DFT results

At the PBEsol+DMFT level, Ti$_2$WIn (P4/mmm) shows a Sommerfeld coefficient γ of 7.004 mJ/(mol K²).
At the PBEsol+DMFT level, Heusler ScNi2Sn (Fm-3m) shows a Sommerfeld coefficient γ of 7.020 mJ/(mol K²).
According to PBEsol+DMFT, A15 Cr3Pt (Pm-3n) (at 6 GPa) has a Sommerfeld coefficient γ of 22.408 mJ/(mol K²).
According to PBEsol+DMFT, Ni$_5$GaP (P4/mmm) has a Sommerfeld coefficient γ of 3.332 mJ/(mol K²).
At the PBEsol+DMFT level, ZrRuCoGe (P4/nmm) shows a Sommerfeld coefficient γ of 6.060 mJ/(mol K²).
At the PBEsol+DMFT level, Co$_2$AgAl (P4/mmm) shows a Sommerfeld coefficient γ of 48.72 mJ/(mol K²).
At the PBEsol+DMFT level, a Ca$_3$RhIn$_3$Ge$_2$(10$\bar{1}$0) slab (P$\bar{6}$2m) (6.3 Å film) shows a Sommerfeld coefficient γ of 15.588 mJ/(mol K²).
According to PBEsol+DMFT, Co$_5$AlSi$_4$ (P4/mmm) has a Sommerfeld coefficient γ of 38.94 mJ/(mol K²).
According to PBEsol+DMFT, a nanosheet of Ni$_3$GaTe$_2$ (P6$_3$/mmc) (1 layer) has a Sommerfeld coefficient γ of 9.966 mJ/(mol K²).
According to PBEsol+DMFT, a Pd$_2$In(001) slab (Pnma) (12.4 Å film) has a Sommerfeld coefficient γ of 2.247 mJ/(mol K²).
At the PBEsol+DMFT level, Cr$_6$AgSe$_8$ (R$\bar{3}$) shows a Sommerfeld coefficient γ of 43.42 mJ/(mol K²).
At the PBEsol+DMFT level, D019 Fe$_3$Ga (-3% biaxial strain in the (0001) plane) shows a Sommerfeld coefficient γ of 69.24 mJ/(mol K²).
According to PBEsol+DMFT, Sc$_2$TiCu$_3$ (Cmmm) has a Sommerfeld coefficient γ of 24.222 mJ/(mol K²).
At the PBEsol+DMFT level, A15 Cr$_3$Ge shows a Sommerfeld coefficient γ of 9.320 mJ/(mol K²).
At the PBEsol+DMFT level, CaNiSn (P4/nmm) shows a Sommerfeld coefficient γ of 6.369 mJ/(mol K²).
At the PBEsol+DMFT level, Ta$_4$NbW (C2/m) shows a Sommerfeld coefficient γ of 16.380 mJ/(mol K²).
According to PBEsol+DMFT, dicobalt boride (Co2B) (P6$_3$/mmc) has a Sommerfeld coefficient γ of 22.290 mJ/(mol K²). Experimentally, Co2B (I4/mcm) has a Sommerfeld coefficient of 13.401 mJ/(mol K²).
According to PBEsol+DMFT, 1T-titanium(IV) selenide (TiSe2) has a Sommerfeld coefficient γ of 1.659 mJ/(mol K²).
At the PBEsol+DMFT level, NbZr3 (Pmm2) (on the lattice of HfZr3) shows a Sommerfeld coefficient γ of 15.388 mJ/(mol K²). Measurements on unstrained Nb0.25Zr0.75 (alloy, Im-3m) find a Sommerfeld coefficient of 6.7 mJ/(mol K²) (polycrystal, arc-melted, annealed at 1000 C).
At the PBEsol+DMFT level, Co3Ga2Al2 (R-3m) shows a Sommerfeld coefficient γ of 19.824 mJ/(mol K²).
At the PBEsol+DMFT level, Al$_3$W$_2$Mo (P2/m) shows a Sommerfeld coefficient γ of 8.106 mJ/(mol K²).
At the PBEsol+DMFT level, NbIrCo$_6$ (P4/mmm) shows a Sommerfeld coefficient γ of 60.640 mJ/(mol K²).
According to PBEsol+DMFT, Ruddlesden–Popper Sr3V2O7 (I4/mmm) (at 3 GPa) has a Sommerfeld coefficient γ of 17.57 mJ/(mol K²).
According to PBEsol+DMFT, NbIr$_2$ (I4$_1$/amd) has a Sommerfeld coefficient γ of 8.400 mJ/(mol K²).